Calculated properties

HgLi3N [Pm-3m] | r2SCAN+rVV10 | ΔEf -0.35 eV per atom
Hf5TaSn2B [Amm2] | r²SCAN | ΔEf -0.43 eV per atom